Calculated properties

L12 ScRh3 (100)/NaCl-type ThP (100)
functional: r2SCAN+rVV10
work of separation: 3.53 J/m²
shortest distance across: 2.44 Å
contact potential: 2.13 eV

Al2P4S13 (space group P-1, #2)
functional: r2SCAN+rVV10
elastic constant (C44): 13.7 GPa
elastic constant (C55): 16.6 GPa
elastic constant (C66): 14.3 GPa
elastic constant (C14): -1.0 GPa
elastic constant (C15): 10.8 GPa
elastic constant (C16): -2.3 GPa

olivine-type Ca2GeO4
functional: DFT-r2SCAN
energy above hull: 0.0 meV/atom
cohesive energy: 5.58 eV/atom
density: 3.56 g/cm³
experimental value: density = 3.53 g/cm³ (γ, olivine type)

Ba2TiNbO6 (space group Fm-3m, #225), neutral H in an interstitial position (H(i)), 30-atom cell
functional: WC
density of states within about 0.4 eV of the Fermi level: 0.248 states/eV per atom

rhombohedral Sb (0001)/cubic GaN (110)
functional: r2SCAN+rVV10
shortest distance across: 2.13 Å
interface dipole: -0.38 eV

GaNH2 (space group P3m1, #156)
functional: r2SCAN+rVV10
mean Bader charge (Ga): 1.53 e
mean Bader charge (N): -1.49 e
mean Bader charge (H): -0.02 e

Ba4AgAuO6 (space group Cmcm, #63)
functional: DFT-r2SCAN
elastic constant (C44): 40.3 GPa
elastic constant (C55): 32.4 GPa
elastic constant (C66): 34.4 GPa

Bi3AsTe6 (space group R3m)
functional: r2SCAN's bands fitted to HSE06's (with spin-orbit coupling)
band gap of the bands used, in HSE06 with spin-orbit coupling: 0.07 eV